First-principles data

Calculations on CaO8V3 (C2/m) with r2SCAN+U yield a volume of the conventional unit cell (24 atoms) of 319.2 Å³.

With PET-OMAD-S (machine-learned potential), we obtain for CNTaTi (P3m1) a volume of the conventional unit cell (Z = 1) of 42.18 Å³.

Calculations on SSnTe (Cm) with rVV10 yield a volume of the conventional unit cell of 745.3 Å³ and a number of atoms in the cell of 24.

Calculations on Hf3Rh3SiGe2 (P-6) with GGA-PBEsol yield a volume of the conventional unit cell of 142.8 Å³ and a number of atoms in the cell of 9.

With SevenNet-l3i5 (machine-learned potential), we obtain for Ba2ZrSnO6 (P4/mmm) a volume of the conventional unit cell of 150.4 Å³ and a number of formula units Z of 1.

Calculations on Nb3Se2Te4 (P3m1) with r2SCAN+rVV10 yield a volume of the conventional unit cell of 236.5 Å³, a number of atoms in the cell of 9 and a volume per atom of 26.28 Å³.

Calculations on Pt3Si5Zn (C2/c) with r²SCAN yield a volume of the conventional unit cell (36 atoms) of 574.2 Å³.

With r2SCAN+rVV10, we obtain for AgIn24As7Se24 (P1) a volume of the conventional unit cell of 1621 Å³, a number of formula units Z of 1 and a volume per atom of 28.95 Å³.

Calculations on Hf5Ta4Ti (P4/mmm) with PET-OMat-S (machine-learned potential) yield a volume of the conventional unit cell of 201.2 Å³ and a number of formula units Z of 1.

With vdW-DF2, we obtain for Rb3SeTe2 (P3) a volume of the conventional unit cell of 575.3 Å³, a number of formula units Z of 2 and a volume per atom of 47.94 Å³.

Calculations on Br6PbTc (C2/m) with r2SCAN+rVV10 yield a volume of the conventional unit cell of 556.3 Å³ and a number of atoms in the cell of 16.

With r2SCAN+D4, we obtain for Cs3HO4Se (P-43m) a volume of the conventional unit cell of 225.3 Å³ and a number of atoms in the cell of 9.

Calculations on AuRbS (Cmcm) with optB88-vdW yield a volume of the conventional unit cell of 359.8 Å³ and a number of formula units Z of 4.

Calculations on lutetium iodide (LuI3) (R-3) with HSE06+D3 yield a volume of the conventional unit cell (hexagonal axes) of 923.0 Å³ and a number of atoms in the cell of 24.

With r²SCAN, we obtain for Ca2HfN4Ta (R-3m) a volume of the conventional unit cell (hexagonal axes) of 299.5 Å³ and a number of atoms in the cell of 24.

With r2SCAN+D3(BJ), we obtain for HfSe5SnTeZr (Cm) a volume of the conventional unit cell of 488.1 Å³, a number of atoms in the cell of 18 and a volume per atom of 27.12 Å³.